DFT results

At the r2SCAN+U+rVV10 level, TiBr₂F (Immm, orthorhombic) shows an average volume of titanium atoms by Bader partitioning of 9.5 Å3, an average volume of bromine atoms by Bader partitioning of 34.6 Å3 and an average volume of fluorine atoms by Bader partitioning of 14.0 Å3.
According to vdW-DF2, C14 ScFe₂ has an enthalpy of formation of -0.30 eV per atom.